First-principles data

Q: What does r²SCAN give for paired Sc-on-Y and Y-on-Sc antisites in Y$_{3}$ScO$_{6}$ (Ia$\bar{3}$) (charge: 0)?
A: The energy required to interchange two atoms on nearby lattice sites is -0.05 eV.

Task: estimate the r2SCAN+rVV10 result for monolayer ZrS3 on Ti(0001) (remark: the sheet didn't stay whole).
Answer: unrelaxed work of separation W$_{sep}$ 6.76 J/m², equilibrium interlayer distance d$_{eq}$ 1.67 Å, work function Φ of the contact 4.61 eV and vacuum level (VL) shift due to the added sheet 0.0563 eV